Simulation summary

[SevenNet-0 (machine-learned potential)] SrRuO3 (Cmcm): volume of the unit cell = 250.2 Å³, number of formula units Z = 4
[hybrid DFT (HSE06)] triclinic ordered CuAl0.5Ga0.5S0.5Se1.5 (P1): volume of the unit cell = 169.7 Å³, number of atoms in the cell = 8
[DFT (r2SCAN)] monoclinic Ba2O6PuSr (P21/c): volume of the unit cell = 343.0 Å³, number of atoms in the cell = 20
[LAK] cubic AlN2Ti6Tl (Fm-3m): volume of the unit cell = 591.3 Å³, number of atoms in the cell = 40
[DFT-PBEsol] tetragonal As4SiSnZn2 (I-4): volume of the unit cell = 369.5 Å³, number of formula units Z = 2
[DFT (r2SCAN)] CaGeO3 wollastonite (P-1): volume of the unit cell = 434.1 Å³, number of formula units Z = 6, volume per atom = 14.47 Å³
[hybrid DFT (HSE06)] monoclinic AgNaP2S6 (C2): volume of the unit cell (20 atoms) = 518.4 Å³
[PET-OMAD-S (machine-learned potential)] Li6TeO6 (R-3): volume of the unit cell (hexagonal axes) = 396.0 Å³, number of formula units Z = 3
[DFT-PBEsol] monoclinic As2Ga3InP2 (Pm): volume of the unit cell = 180.8 Å³, number of formula units Z = 1, volume per atom = 22.59 Å³
[DFT-PBEsol] monoclinic ordered Na0.25Li0.75N3 (C2/m) (remark: doubtful: the cell isn't fully relaxed): volume of the unit cell = 367.4 Å³, number of atoms in the cell = 32, volume per atom = 11.48 Å³
[DFT-PBEsol] orthorhombic NbPt6Zn (Amm2): volume of the unit cell (Z = 6) = 717.8 Å³
[WC] hexagonal CsFO3PbSi (P-6m2): volume of the unit cell = 138.4 Å³, number of atoms in the cell = 7
[DFT (r2SCAN)] orthorhombic AgF7Tl2 (Cmmm): volume of the unit cell = 316.0 Å³, number of atoms in the cell = 20
[PET-OMat-S+D3(BJ) (machine-learned potential)] trigonal Cd2MgSe3 (P3m1): volume of the unit cell = 332.7 Å³, number of formula units Z = 2
[PET-MAD-S 1.6+D3(BJ) (machine-learned potential)] tetragonal AlAuTe2 (I-42d): volume of the unit cell = 471.6 Å³, number of formula units Z = 4
[DFT (r2SCAN)] beta-BiFeO3 (Pnma): volume of the unit cell = 239.0 Å³, number of formula units Z = 4
[DFT (r2SCAN)] Mg3La2LuN3O3 (C2/m): volume of the unit cell = 343.8 Å³, number of formula units Z = 2
[DFT (r2SCAN)] monoclinic Ho2Li3Se6Tb (C2/m): volume of the unit cell = 552.2 Å³, number of formula units Z = 2
[DFT (r2SCAN)] orthorhombic Pd4Y2Zn5 (Fmmm): volume of the unit cell (44 atoms) = 783.2 Å³
[DFT-PBE] orthorhombic As8Ca4Ni17Sr (Amm2): volume of the unit cell (60 atoms) = 918.6 Å³
[DFT (r2SCAN)] BaMn2AsN (Cmcm): volume of the unit cell (Z = 4) = 376.4 Å³
[PBE0] monoclinic ordered GeS0.2Se0.2Te0.6 (Cm): volume of the unit cell (20 atoms) = 514.6 Å³, volume per atom = 25.73 Å³
[DFT-PBEsol] tetragonal BrCl2Na3 (I4/mmm): volume of the unit cell = 279.5 Å³, number of formula units Z = 2
[PET-OMat-S (machine-learned potential)] Si7Sn (I-42m): volume of the unit cell (16 atoms) = 351.7 Å³
[DFT (r2SCAN)] L12 CoPd3: volume of the unit cell = 56.96 Å³, number of atoms in the cell = 4
[DFT (r2SCAN)] orthorhombic BaCl5K3 (Pmm2): volume of the unit cell = 843.2 Å³, number of formula units Z = 3
[DFT-PBEsol] Hf2MoSi2 (P4/mbm): volume of the unit cell = 163.2 Å³, number of atoms in the cell = 10
[r²SCAN+rVV10] OsSbO5 (P21/c): volume of the unit cell = 310.2 Å³, number of formula units Z = 4
[DFT (r2SCAN)] ZrCu8In3 (P3m1): volume of the unit cell = 175.8 Å³, number of atoms in the cell = 12
[PET-OMat-S (machine-learned potential)] hexagonal Co3Ge2SiTi3 (P-6): volume of the unit cell (Z = 1) = 121.7 Å³
[DFT (r2SCAN)] trigonal FeGa2MnRu2 (P-3m1): volume of the unit cell (Z = 1) = 80.34 Å³, volume per atom = 13.39 Å³
[DFT (r2SCAN)] L21 Cu2InSm: volume of the unit cell = 296.6 Å³, number of formula units Z = 4